Calculated properties

compound & symmetry & theory & cell volume (26 atoms) [Å³] \\
\hline
orthorhombic YZn6Ga6 & Immm & r2SCAN & 432.6 \\